[r2SCANh] cubic Laves phase HoRh2: unit-cell volume (24 atoms) = 411.4 Å³, volume per atom = 17.14 Å³
[HSE06+D3] hydrophilite (CaCl2): unit cell volume (6 atoms) = 161.6 Å³, volume per atom = 26.94 Å³
[DFT (PBEsol)] SbB2NAs2 [Imm2]: unit cell volume (Z = 2) = 177.9 Å³
[r2SCAN meta-GGA] La2MnN3 [Immm, #71]: cell volume = 183.0 Å³, number of formula units Z = 2
[rev-vdW-DF2] WMoO4 [P-3m1, #164]: unit-cell volume (12 atoms) = 138.3 Å³, volume per atom = 11.53 Å³
[r2SCAN meta-GGA] ScRuSn2 [Pnma, #62]: volume of the conventional unit cell = 326.9 Å³, number of atoms in the cell = 16, volume per atom = 20.43 Å³
[DFT (PBEsol)] Mg2InAl3O8 [Cm]: unit-cell volume = 292.8 Å³, number of formula units Z = 2
[PET-OMat-S (machine-learned potential)] alpha-ThSi2-type LaSi2: cell volume V = 260.5 Å³, number of atoms in the cell = 12